{"compound": "orthorhombic intermetallic La₈In₂Ga", "space_group": "Immm, no. 71", "method": "r²SCAN", "La 5d projected DOS at the Fermi level (states/eV per La atom)": 1.16, "La 4f projected DOS at the Fermi level (states/eV per La atom)": 0.12, "In 5s projected DOS at the Fermi level (states/eV per In atom)": 0.036, "In 5p projected DOS at the Fermi level (states/eV per In atom)": 0.25, "Ga 4s projected DOS at the Fermi level (states/eV per Ga atom)": 0.018, "Ga 4p projected DOS at the Fermi level (states/eV per Ga atom)": 0.38}
{"compound": "tetragonal intermetallic Ti₂V₂Ir", "space_group": "I4/mmm, no. 139", "method": "r²SCAN", "Ti 3d projected DOS at the Fermi level (states/eV per Ti atom)": 0.63, "V 3d projected DOS at the Fermi level (states/eV per V atom)": 1.02, "Ir 5d projected DOS at the Fermi level (states/eV per Ir atom)": 0.23}
{"compound": "YIrC", "space_group": "P42/mmc", "method": "r²SCAN", "Y 4d projected DOS at the Fermi level (states/eV per Y atom)": 0.25, "Ir 5d projected DOS at the Fermi level (states/eV per Ir atom)": 0.61, "C 2p projected DOS at the Fermi level (states/eV per C atom)": 0.20}
{"compound": "trigonal Ba₂Ag₁₂Sb₇ (barium silver antimonide)", "space_group": "P3̄, no. 147", "method": "r²SCAN", "Ba 5d projected DOS at the Fermi level (states/eV per Ba atom)": 0.24, "Ag 4d projected DOS at the Fermi level (states/eV per Ag atom)": 0.084, "Sb 5s projected DOS at the Fermi level (states/eV per Sb atom)": 0.027, "Sb 5p projected DOS at the Fermi level (states/eV per Sb atom)": 0.67}